First-principles data

PBEsol gives ZrHf<sub>3</sub>O<sub>8</sub> (space group I-42m) a cell volume V of 262.7 Å³ and a number of formula units Z of 2.
HSE06 predicts that Mg<sub>6</sub>S<sub>5</sub>Se (space group C2/m) has a cell volume V (24 atoms) of 431.8 Å³.
r2SCAN gives MnCu<sub>2</sub>AgSe<sub>4</sub> (space group P1) a cell volume V of 356.3 Å³ and a number of formula units Z of 2.
r2SCAN gives Pd<sub>5</sub>Pt (space group Cmmm) a cell volume V of 179.5 Å³ and a number of atoms in the cell of 12.
PBE gives Au<sub>2</sub>SbBi (space group P4/mmm) a cell volume V (Z = 1) of 97.25 Å³.
HSE06+D3 gives Mo<sub>17</sub>NiS<sub>36</sub> (space group Amm2) a cell volume V of 1798 Å³ and a number of formula units Z of 2.
PET-MAD-S 1.6 (machine-learned potential) gives PtPdFr<sub>2</sub>H<sub>4</sub> (space group Amm2) a cell volume V (Z = 2) of 388.3 Å³.
PBEsol gives Sn<sub>4</sub>Mn<sub>4</sub>InLi<sub>3</sub> (space group I4mm) a cell volume V (24 atoms) of 437.8 Å³ and a volume per atom of 18.24 Å³.
PBEsol gives LiAuTiMg (space group F-43m) a cell volume V (Z = 4) of 255.1 Å³.
r2SCAN+rVV10 gives ordered PtSe<sub>1.2</sub>Te<sub>0.8</sub> (space group P-3m1) a cell volume V (15 atoms) of 334.8 Å³.
rev-vdW-DF2 predicts that Ti<sub>2</sub>ZrTe<sub>6</sub> (space group P-31m) has a cell volume V of 248.9 Å³ and a number of atoms in the cell of 9.
B1WC predicts that CdMg3S2Te2 (space group Pm) has a cell volume V of 222.0 Å³ and a number of atoms in the cell of 8.